Calculated properties

Sr$_{2}$Pd$_{2}$Ag (space group Immm), +1.5% shear strain between [010] and [100]
functional: MACE-MPA-0 (machine-learned potential)
energy relative to the unstrained structure: 0.516 meV per atom
shearing stress (τ): 0.439 GPa

SrPS$_{4}$ (space group P$\bar{1}$)
functional: r2SCAN+rVV10 and r2SCAN
band center of the strongest IR absorption: 583 cm⁻¹
intensity of the strongest IR band: 427 km/mol
IR intensity summed over all modes: 1697 km/mol
largest ω$_{LO}$ among the polar modes: 637 cm⁻¹